Simulation summary

r2SCAN run on HfSi on Si(001), with segregated Sb finished: interface energy E_int = 1.83 J/m2